First-principles data

Pb$_{3}$MoO$_{6}$ (space group R-3) / r2SCAN+rVV10 / cell volume (hexagonal axes) 968.4 Å³ / number of formula units Z 6
Nb5Ga3C (space group P63/mcm) / GGA-PBEsol / cell volume (18 atoms) 271.3 Å³ / volume per atom 15.07 Å³
Si$_{3}$GeO$_{8}$ (space group Pmmm) / r2SCAN+D3(BJ) / unit cell volume 97.28 Å³ / number of formula units Z 1 / volume per atom 8.107 Å³
SnGeO$_{2}$ (space group P4mm) / DFT-LDA / conventional cell volume 58.52 Å³ / number of formula units Z 1
PbGeS$_{3}$ (space group P2$_{1}$/c) / r²SCAN / unit cell volume 599.2 Å³ / number of formula units Z 4
Sc$_{4}$RuCo (space group I422) / HSE03 / unit cell volume (12 atoms) 230.7 Å³
Al$_{3}$P$_{2}$Sb (space group I-4m2) / GGA-PBEsol / cell volume (12 atoms) 277.3 Å³
antifluorite Mg$_{2}$Ge / HSE / unit-cell volume (Z = 4) 260.0 Å³
ThPTe (space group P2$_{1}$/c) / HSE / cell volume V (Z = 4) 319.3 Å³ / volume per atom 26.61 Å³
NbP (space group I4$_{1}$md) / r²SCAN / unit-cell volume (Z = 4) 127.8 Å³ / volume per atom 15.97 Å³
LaIrSnGe$_{2}$ (space group I4mm) / r²SCAN / cell volume 217.3 Å³ / number of atoms in the cell 10
Rh$_{2}$Co$_{3}$ (space group I4/mmm) / PET-OMat-S (machine-learned potential) / unit-cell volume (Z = 2) 122.6 Å³
Ta$_{2}$Ru$_{3}$IrAl$_{2}$ (space group P4mm) / BEEF-vdW / unit cell volume 119.4 Å³ / number of formula units Z 1
KNbS$_{3}$ (space group Cmcm) / r2SCAN+rVV10 / unit cell volume (Z = 4) 522.6 Å³ / volume per atom 26.13 Å³
CaPtO3 (space group Cmcm) / BLYP / unit-cell volume (20 atoms) 244.6 Å³ / volume per atom 12.23 Å³
CsTaF$_{6}$ (space group Fm-3m) / HSE / cell volume V (Z = 4) 955.3 Å³ / volume per atom 29.85 Å³
Lu$_{2}$GeTe (space group I-42d) / PET-OMat-S (machine-learned potential) / volume of the unit cell 576.4 Å³ / number of atoms in the cell 16 / volume per atom 36.02 Å³
β-Be$_{3}$N$_{2}$ / GGA-PBE / volume of the unit cell (Z = 2) 68.80 Å³ / volume per atom 6.880 Å³
CaIn2S4 (space group P4122) / r²SCAN / volume of the unit cell 677.3 Å³ / number of formula units Z 4
D022 VAl$_{3}$ (space group I4/mmm) / r²SCAN / conventional cell volume (8 atoms) 115.5 Å³
KZn2As2 (space group I4/mmm) / r2SCAN+rVV10 / unit cell volume 226.3 Å³ / number of atoms in the cell 10
NdIr$_{2}$ (space group Fd-3m) / LDA+U / conventional cell volume (Z = 8) 432.1 Å³
Pt$_{2}$RhZn (space group Pmm2) / GGA-PBEsol / cell volume V (Z = 1) 56.99 Å³
Si$_{2}$S$_{3}$ (space group P-31m) / r²SCAN / conventional cell volume (10 atoms) 242.3 Å³